crystal	space group	case	method	result
Al₄AgSi	R3̄m, No. 166	-	DFT (PBEsol)	lowest Γ-point phonon frequency excluding acoustic modes (imaginary reported as negative) 71.66 cm-1; phonon-limited basal-plane resistivity at 300 K 12.53 uOhm cm; phonon-limited resistivity along the c axis at 300 K 35.12 uOhm cm; λ 0.512; mean free path of electrons at 300 K 9.295 nm
Cl	Cmce, No. 64	under an applied pressure of 6 GPa	r2SCAN+D3(BJ)	lowest Γ-point phonon frequency excluding acoustic modes (imaginary reported as negative) 74.35 cm-1